First-principles data

* Ni-Rh-Zn compound Ni₂Rh₂Zn₃ (No. 12): r²SCAN (remark: metallic, and in good metals electrons carry most of the heat) bulk over shear modulus 3.35, longitudinal sound speed 5.13 km/s, transverse sound speed 2.37 km/s, mean sound speed 2.67 km/s, Debye temperature 342 K, minimum lattice thermal conductivity 1.0 W/(m K)
* Mg3Pt4In4 (Immm): r²SCAN computed band gap with spin-orbit coupling 0.00 eV
* dititanium carbide (No. 166), double counting: fixed, bands: r2scan, kelvin: 600: r²SCAN+DMFT at 600 K with a fixed double counting magnetic ions' share of the states at the poorer edge of the gap by DMFT, taken as 0 if there is no gap or a wide band sets it 0.00 %
* C₁₅H₁₆AgN₃O₃S (No. 2): r²SCAN+rVV10 volume 9.8 Å³/atom
* Ca₂BiBr (calcium bismuth bromide) (No. 166), +2% [0001] uniaxial strain: HSE computed band gap 1.11 eV
* NaTlAl₂Cl₈ (sodium thallium aluminum chloride) (No. 148): r²SCAN+rVV10 nearest neighbours (Al–Cl) 2.14 Å, nearest neighbours (Na–Cl) 2.79 Å, nearest neighbours (Tl–Cl) 3.50 Å
* BaTe₄O₉ (No. 15), F-for-O substitution, crystallographic site 8f, atomic coordinates (0.01, 0.5, 0.06): HSE (remark: further charges may be stable) transition level above valence band (+1/-1) 2.77 eV, transition level below conduction band (+1/-1) 1.53 eV
* SrFePuO6 (P-31c): r²SCAN+U energy above hull 72 meV/atom, density 6.08 g/cm³, formation energy with spin-orbit coupling -2.554 eV/atom
* PbAl₂S₄ (lead aluminum sulfide) (No. 66): r²SCAN electrons per atom (filled shells, Pb 6s) 2.0, band centre from the valence band top (filled shells, Pb 6s) -6.48 eV, electrons per atom (filled shells, Pb 6p) 1.3, electrons per atom (filled shells, Al 3p) 1.6, electrons per atom (filled shells, S 3p) 4.7, band centre from the valence band top (filled shells, S 3p) -1.86 eV
* Sr-Mg-Pd compound SrMg₃Pd₂ (No. 191): r²SCAN electrons per atom (filled shells, Pd 4d) 9.7, band centre from the Fermi level (filled shells, Pd 4d) -3.01 eV
* CsCuC2 (P42/mmc): r²SCAN electrons per atom (filled shells, Cs 5p) 6.0, band centre from the valence band top (filled shells, Cs 5p) -7.93 eV, electrons per atom (filled shells, Cu 3d) 9.6, band centre from the valence band top (filled shells, Cu 3d) -1.39 eV, electrons per atom (filled shells, C 2p) 3.3, band centre from the valence band top (filled shells, C 2p) -2.81 eV
* CaMn₂O₄ (calcium manganese oxide) (No. 57), (010) surface, outermost layer a half-occupied layer of O, subsurface O, from the bulk band edges: r²SCAN+U surface ionization energy 6.04 eV